Calculated properties

PET-MAD-S 1.6 (machine-learned potential) predicts that Cd3HgTe4 (R3m) has a lattice thermal conductivity (κxx + κyy + κzz)/3 at room temperature of 1.611 W/mK, a phonon thermal conductivity κph in the plane normal to c at room temperature of 1.848 W/mK, a c-axis lattice thermal conductivity at room temperature of 1.137 W/mK and an orientation-averaged phonon thermal conductivity at room temperature for isotopically pure material of 1.623 W/mK.
PET-OMat-S+D3(BJ) (machine-learned potential) gives BaPtO3 (Cmcm) a lattice thermal conductivity (κxx + κyy + κzz)/3 at room temperature of 19.53 W/mK and an orientation-averaged phonon thermal conductivity at room temperature for isotopically pure material of 19.79 W/mK.
PET-OMAD-S+D3(BJ) (machine-learned potential) predicts that AlInV2O8 (C2/m) has a lattice thermal conductivity (κxx + κyy + κzz)/3 at room temperature of 10.58 W/mK and an orientation-averaged phonon thermal conductivity at room temperature for isotopically pure material of 10.59 W/mK.
r2SCAN meta-GGA predicts that ordered Mg0.75Zn0.25O (R-3m) has a lattice thermal conductivity (κxx + κyy + κzz)/3 at room temperature of 12.60 W/mK, a phonon thermal conductivity κph in the plane normal to c at room temperature of 15.73 W/mK, a c-axis lattice thermal conductivity at room temperature of 6.347 W/mK and an orientation-averaged phonon thermal conductivity at room temperature for isotopically pure material of 13.22 W/mK.